## Al$_{5}$GaSb$_{5}$As [#8]
rVV10 results
volume of the conventional unit cell: 703.8 Å³
number of formula units Z: 2

## Ruddlesden-Popper Ti$_{2}$Ca$_{3}$O$_{7}$
HSE06 results
conventional cell volume (Z = 4): 568.8 Å³

## B2 YMg [#221]
LDA results
cell volume V (Z = 1): 50.94 Å³

## Hf2ZrPd2Cu2As4 [Pm]
r2SCAN results
unit cell volume: 192.7 Å³
number of formula units Z: 1

## GaZnIr$_{2}$ [#225]
HSE06 results
volume of the conventional unit cell: 218.9 Å³
number of atoms in the cell: 16

## SnICl [#62]
rev-vdW-DF2 results
conventional cell volume: 375.5 Å³
number of formula units Z: 4

## TaSrSbO$_{6}$ [#149]
HSE06 results
unit cell volume (Z = 1): 131.0 Å³

## ZrHfSi [#127]
r2SCAN results
unit cell volume: 227.5 Å³
number of formula units Z: 4

## CuRh$_{2}$Pd$_{2}$ [#63]
r2SCAN results
cell volume V: 275.5 Å³
number of formula units Z: 4
volume per atom: 13.78 Å³

## Ta$_{2}$GeSeTe [#156]
r²SCAN+D3(BJ) results
unit cell volume: 111.0 Å³
number of formula units Z: 1

## PtNi3Al4 [R3]
PBEsol results
conventional cell volume (hexagonal axes, Z = 3): 305.4 Å³

## Cs2InBiBrCl5 [I4mm]
PBE results
unit-cell volume: 782.0 Å³
number of atoms in the cell: 20
volume per atom: 39.10 Å³

## Bi$_{2}$TlIn [#122]
LDA results
volume of the conventional unit cell (16 atoms): 603.6 Å³

## Al$_{3}$BN$_{2}$P$_{2}$ [#156]
vdW-DF-cx results
conventional cell volume: 106.7 Å³
number of atoms in the cell: 8

## SnGeHgO$_{2}$Cl$_{2}$ [#8]
PBEsol results
remark: doubtful
cell volume V (14 atoms): 282.0 Å³
volume per atom: 20.15 Å³

## NaLiNb2Se6 [R32]
MACE-MPA-0 (machine-learned potential) results
unit cell volume (hexagonal axes, 30 atoms): 726.9 Å³
volume per atom: 24.23 Å³